## MnO8Sn2Sr2 in C2/m, #12
r²SCAN+U results
average on-site harmonic force constant for strontium: 126 N/m
average on-site harmonic force constant for manganese: 461 N/m
average on-site harmonic force constant for tin: 416 N/m
average on-site harmonic force constant for oxygen: 200 N/m

## CaCuFTe in P4/nmm, #129
r2SCAN results
average on-site harmonic force constant for calcium: 78 N/m
average on-site harmonic force constant for copper: 39 N/m
average on-site harmonic force constant for tellurium: 108 N/m
average on-site harmonic force constant for fluorine: 70 N/m

## C3H5N9 in P-1, #2
r²SCAN+rVV10 results
average on-site harmonic force constant for carbon: 862 N/m
average on-site harmonic force constant for hydrogen: 235 N/m
average on-site harmonic force constant for nitrogen: 675 N/m

## Cr4CuSe8Zn in F-43m, #216
r2SCAN results
average on-site harmonic force constant for copper: 77 N/m
average on-site harmonic force constant for zinc: 96 N/m
average on-site harmonic force constant for chromium: 154 N/m
average on-site harmonic force constant for selenium: 133 N/m

## CrP2S7 in C2, #5
r²SCAN+rVV10 results
average on-site harmonic force constant for chromium: 163 N/m
average on-site harmonic force constant for phosphorus: 319 N/m
average on-site harmonic force constant for sulfur: 152 N/m

## stannite copper cadmium germanium sulfide
r2SCAN results
average on-site harmonic force constant for copper: 60 N/m
average on-site harmonic force constant for cadmium: 92 N/m
average on-site harmonic force constant for germanium: 231 N/m
average on-site harmonic force constant for sulfur: 150 N/m

## sanguite (KCuCl3) in P21/c
r2SCAN results
average on-site harmonic force constant for potassium: 28 N/m
average on-site harmonic force constant for copper: 122 N/m
average on-site harmonic force constant for chlorine: 68 N/m

## Fe2P-type Mn2P in P-62m
r2SCAN results
average on-site harmonic force constant for manganese: 155 N/m
average on-site harmonic force constant for phosphorus: 182 N/m

## brownmillerite In2O5Sr2 in Ima2, #46
r2SCAN results
average on-site harmonic force constant for strontium: 111 N/m
average on-site harmonic force constant for indium: 294 N/m
average on-site harmonic force constant for oxygen: 155 N/m

## cesium silver bismuth chloride double perovskite in Fm-3m, #225
r²SCAN+rVV10 results
average on-site harmonic force constant for cesium: 16 N/m
average on-site harmonic force constant for silver: 52 N/m
average on-site harmonic force constant for bismuth: 146 N/m
average on-site harmonic force constant for chlorine: 45 N/m

## B3FeMn in Cmcm, #63
r2SCAN results
average on-site harmonic force constant for manganese: 177 N/m
average on-site harmonic force constant for iron: 210 N/m
average on-site harmonic force constant for boron: 257 N/m

## BiSeTe in C2/m, #12
r²SCAN+rVV10 results
average on-site harmonic force constant for bismuth: 85 N/m
average on-site harmonic force constant for tellurium: 87 N/m
average on-site harmonic force constant for selenium: 81 N/m

## B2Fe3U in P6/mmm, #191
r2SCAN results
average on-site harmonic force constant for uranium: 142 N/m
average on-site harmonic force constant for iron: 216 N/m
average on-site harmonic force constant for boron: 174 N/m